Q: What does r2SCAN meta-GGA give for Zr4Nb4Ni in Cmcm?
A: The net moment per formula unit is 0.00 μB.

Task: estimate the PBEsol+SOC result for CrCu5 in Cmmm.
Answer: net moment per formula unit 0.00 μB

Q: What does r²SCAN+rVV10 give for LiAgPdI6 in P312?
A: The net moment per formula unit is 0.00 μB.

Q: What does DFT (PBEsol) give for Co6PtPd in P4/mmm?
A: The net moment per formula unit is 11.03 μB.

Task: estimate the r2SCAN meta-GGA result for Ca4Ta6O19 in I23.
Answer: net moment per formula unit 0.00 μB

Q: What does r2SCAN meta-GGA give for Li3BeF5 in P-31m?
A: The net moment per formula unit is 0.00 μB.

Q: What does r2SCAN meta-GGA give for LiNbO3-type MgTiO3 in R3c?
A: The net moment per formula unit is 0.00 μB.

Task: estimate the r²SCAN+U result for Cs2CrSnCl6 in I4/mmm.
Answer: net moment per formula unit 0.00 μB